First-principles data

According to r2SCAN+D3(BJ), a sheet of Hf3S4SeTe (Cm) (1 layer) has a cleavage energy Ecl of 0.31 J/m2. At the LDA level, a 2D sheet of WMoS2Te2 (Pm) (layer count 2) shows a cleavage energy Ecl of 0.40 J/m2. According to rVV10, a 2D sheet of TiSn3S2Se6 (Cm) (1L) has a cleavage energy Ecl of 0.38 J/m2. According to rVV10, a 2D sheet of HfZrS2Se2 (Cm) (layer count 2) has a cleavage energy Ecl of 0.40 J/m2. At the rVV10 level, a 2D sheet of ZrNiBi intermetallic (Cmcm) (1L) shows a cleavage energy Ecl of 0.61 J/m2. At the rVV10 level, a 2D sheet of MnGeS4 (C2/m) (1L) shows a cleavage energy Ecl of 0.41 J/m2. According to r2SCAN+D3(BJ), a 2D sheet of TaSn3S6Se2 (Pm) (1L) has a cleavage energy Ecl of 0.30 J/m2. At the r2SCAN+D3(BJ) level, a 2D sheet of magnesium gallium telluride MgGa2Te4 (R-3m) (layer count 2) shows a cleavage energy Ecl of 0.25 J/m2.